Computed values

[PBEsol] BiGaO3 (Pcca, no. 54), +0.75% isotropic strain within the (010) plane: lowest zone-center optical phonon frequency (negative if imaginary) = 17.50 cm^-1, mean electronic dielectric constant ε∞ = 5.301, n_avg (long-wavelength limit, mean over directions) = 2.302
[r²SCAN] Zr4Zn3 (I4/mmm): N(EF) = 0.74 per eV per atom
[r²SCAN] Y2Pd4Au3 (C2/m, no. 12): 450 nm reflectance = 47 %, 550 nm reflectance = 47 %, 633 nm reflectance = 49 %, 650 nm reflectance = 49 %
[r²SCAN] Y3IrIn5 (P-62m, no. 189): 450 nm reflectance = 52 %, 550 nm reflectance = 48 %, 633 nm reflectance = 51 %, 650 nm reflectance = 51 %
[r²SCAN] Al2TeSe4 (I4/m, no. 87): volume per atom = 26.9 Å³/atom
[r2SCAN+U] MgCr3(SO4)6 (R3): TC = 43 K, T_MFA = 92 K, asymptotic Curie temperature = 74 K, magnon bandwidth W = 43 meV, Dsw = 45 meV Å², A_exch = 0.34 pJ/m
[r²SCAN] PaFeAsN (P4/nmm, no. 129): N-site Vzz = 0.39 ×10²¹ V/m², N-site field-gradient asymmetry parameter = 0.00, N quadrupolar coupling constant CQ (absolute value) = 0.191 MHz, highest NQR transition frequency for N = 0.143 MHz
[r²SCAN] La6AuZn5 (Immm, no. 71): real part of the dielectric constant at a wavelength of 633 nm = -3.8, ε2 at 633 nm = 21
[r²SCAN] CaB2C2 (I4/mcm, no. 140): mean Bader charge on calcium atoms = 1.48 e, mean Bader charge on boron atoms = 1.86 e, mean Bader charge on carbon atoms = -2.60 e
[r2SCAN+rVV10] CrPSe2S2 (C2/m): AFM–PM transition temperature TN = 36 K, T_MFA = 118 K, asymptotic Curie temperature = 118 K, magnon bandwidth W = 41 meV
[r2SCAN+D3(BJ)] Zr2SSeTe2 (P3m1), -0.8% uniaxial strain along [11-20]: lowest zone-center optical phonon frequency (negative if imaginary) = 20.31 cm^-1
[r2SCAN+rVV10 with HSE06 band edges] P-3m1 Hf2N2S(01-11) grown on R-3 MgPdF6(01-12): barrier height for holes going from Hf2N2S to MgPdF6 = 3.35 eV, barrier height for electrons going from MgPdF6 to Hf2N2S = 0.867 eV